DFT results

compound	space group	functional	remark	result
Hf₂BO	R3̄m	GGA-PBEsol	-	unit-cell volume (hexagonal axes, 12 atoms) 152.6 Å³
Bi₂LiRbO₄	C2	PBE+D4	doubtful: it relaxed to a cell whose proportions differ from the given one's by over 8%	unit-cell volume 313.8 Å³; number of formula units Z 2
Hg₃SeTe₂	P6₃mc	r2SCAN+D4	-	unit-cell volume (Z = 2) 398.3 Å³
Al2PBi	I-42d	GGA-PBEsol	-	unit-cell volume (16 atoms) 406.2 Å³
alpha-hafnium metal	-	r2SCAN0	-	unit-cell volume 45.42 Å³; number of atoms in the cell 2
TiZrSe₂S₄	Pm	GFN1-xTB (tight binding)	doubtful: it relaxed to a cell whose proportions differ from the given one's by over 8%	unit-cell volume (8 atoms) 144.3 Å³; volume per atom 18.04 Å³
MgGeO₃ (magnesium metagermanate)	R3m	rev-vdW-DF2	-	unit-cell volume (hexagonal axes) 190.4 Å³; number of atoms in the cell 15
AlGa₂Ti₄Ge₅	I4̄m2	GGA-PBEsol	-	unit-cell volume (Z = 2) 374.2 Å³
Po2Se3	C2/m	r2SCAN+rVV10	-	unit-cell volume (Z = 4) 574.0 Å³
InNbO4	P2/c	HSE06 hybrid DFT	-	unit-cell volume 144.3 Å³; number of formula units Z 2; volume per atom 12.03 Å³
spinel In₅AgS₈	-	r2SCAN meta-GGA	-	unit-cell volume (Z = 4) 1289 Å³; volume per atom 23.01 Å³
FeB₂ (iron diboride)	Pmmn	r2SCAN meta-GGA	-	unit-cell volume 45.48 Å³; number of formula units Z 2; volume per atom 7.580 Å³
inverse spinel magnesium ferrite	Imma	r2SCAN+U	-	unit-cell volume 294.0 Å³; number of atoms in the cell 28; volume per atom 10.50 Å³
RuSi₂	Fm3̄m	MACE-MPA-0 (machine-learned potential)	-	unit-cell volume 183.3 Å³; number of atoms in the cell 12
AuAtO₂	C2/m	r2SCAN+D4	-	unit-cell volume 147.0 Å³; number of atoms in the cell 8
B1 sodium bromide	-	LAK	-	unit-cell volume 206.5 Å³; number of atoms in the cell 8
ScBO3	P-1	r2SCAN meta-GGA	-	unit-cell volume (Z = 2) 93.70 Å³
AlGa₃Li₂As₂Te₄	Cm	r2SCAN+rVV10	-	unit-cell volume 643.4 Å³; number of formula units Z 2; volume per atom 26.81 Å³
Ti3Al	I4/mmm	r2SCAN meta-GGA	-	unit-cell volume (8 atoms) 133.1 Å³; volume per atom 16.64 Å³
Ag2Al7	P-31m	PET-OMat-S (machine-learned potential)	-	unit-cell volume (Z = 1) 150.1 Å³; volume per atom 16.67 Å³
HgAg₄Sr	P6̄m2	r2SCAN meta-GGA	-	unit-cell volume (6 atoms) 134.1 Å³
SnNiSrGe₂	I4mm	AM05	-	unit-cell volume (10 atoms) 205.0 Å³
MnK₂GeCl₆	P1̄	r2SCAN+U+rVV10	-	unit-cell volume 257.0 Å³; number of atoms in the cell 10; volume per atom 25.70 Å³
ZnPdLi₂	Fm3̄m	r2SCAN meta-GGA	-	unit-cell volume (16 atoms) 213.8 Å³